DFT results

crystal & space group & method & remark & result \\
\hline
Ga3C & P-1 & r²SCAN & - & total magnetic moment 0.00 μB per formula unit \\
cubic strontium titanium oxide & Pm-3m & r²SCAN & - & net moment per formula unit 0.00 μB \\
DyLiS2 & R-3m & vdW-DF3-opt2 & 4f moments left out & total magnetization per formula unit 0.00 μB \\
calcium chromite spinel & - & r²SCAN+U & - & total magnetic moment per formula unit 6.00 μB \\
AlLu2Li & P4/mmm & r²SCAN & - & total magnetic moment 0.00 μB/formula unit \\
FeCo2Ni5 & P2/m & HSE & another spin order may be lower & total magnetic moment per formula unit 11.17 μB \\
Be3Fe & P-4m2 & r²SCAN & - & total spin moment 0.00 μB/formula unit \\
CsSe3S3 & C2/c & r²SCAN+rVV10 & - & total magnetic moment per formula unit 0.00 μB \\
V2ZrS3Se3 & P3m1 & rVV10 & another spin order may be lower & magnetic moment 2.04 μB/formula unit \\
rubidium hexaiodoplatinate(IV) & P4/mnc & GGA-PBE & - & total magnetic moment 0.00 μB/formula unit \\
Al3ZnCo2 & P4/mmm & GGA-PBEsol & other calculations of this phase find no net moment & total magnetic moment 0.51 μB per formula unit \\
SnCoHf & P-62m & r²SCAN & - & total spin moment 0.00 μB per formula unit \\
CrLiTe2 & P-6m2 & r²SCAN & - & total spin moment 0.00 μB per formula unit \\
Fe11Cr12C6 & Fm-3m & GGA-PBE & another spin order may be lower & total magnetic moment 11.28 μB per formula unit \\
Co3Fe & P-6m2 & GGA-PBEsol & - & total spin moment 6.89 μB/formula unit \\
WV2O7 & P2_1 & r²SCAN+U+rVV10 & the magnetic order is undecided & net magnetic moment 0.5 μB/formula unit \\
Mg2Te3O8 & C2/c & HSE & - & total spin moment per formula unit 0.00 μB \\
CoFe3Ta2 & P6_3/mmc & GGA-PBE & - & magnetic moment 0.00 μB/formula unit \\
CoScNa2F7 & C2/m & r²SCAN & - & total spin moment per formula unit 0.00 μB \\
CaCrMnP2 & I-4m2 & HSE & doubtful: it relaxed to a cell whose proportions differ from the given one's by over 8%; other calculations of this phase find no net moment & magnetic moment 6.23 μB/formula unit \\
Bi2Sc3P & P-3m1 & r²SCAN & - & magnetic moment 0.00 μB/formula unit \\
Ir3CaBa2O12 & C2/m & r²SCAN & - & magnetic moment per formula unit 5.02 μB \\
RuCo2W & Cmcm & r²SCAN & - & total spin moment 0.00 μB/formula unit \\
CoBaF4 & Cmc2_1 & LDA & other calculations of this phase find no net moment & total magnetic moment 3.0 μB per formula unit \\
Cr4OTe3Cl4 & Pmm2 & LDA+U & another spin order may be lower & net moment 13.49 μB/formula unit \\
ZnLi2Te2 & Ibam & r²SCAN+rVV10 & - & total spin moment 0.00 μB/formula unit \\
FeTe & Cmcm & AM05 & - & net magnetic moment 0.00 μB/formula unit \\
MgMn3O4 & P-43m & r²SCAN & - & total magnetic moment 0.00 μB/formula unit \\
B2 CoTi & Pm-3m & r²SCAN & - & magnetic moment per formula unit 0.89 μB \\
MoWO6 & Pmn2_1 & BEEF-vdW & - & net moment per formula unit 0.00 μB \\
Ta2BaSe3S & Cmm2 & r²SCAN+rVV10 & - & magnetic moment 0.00 μB/formula unit \\
Al7Ga8Ge2SiAs14 & Fmm2 & r²SCAN & - & total spin moment per formula unit 0.00 μB \\